Q: What does DFT (r2SCAN) give for Cu3 Nb2 Zn1 (#194)?
A: The bulk modulus B0 is 173 GPa.